With DFT-PBEsol, we obtain for Na2AgPO4 (I-42m, No. 121) a mean atomic volume of 13.6 Å3/atom.